PET-OMat-S (machine-learned potential) run on CsK2Nb3O9 (P3m1) (remark: doubtful: the cell and its end members may not have kept one structure) finished: alloy formation enthalpy from the R3m parent compounds KNbO₃ and CsNbO₃ = 15.68 meV/atom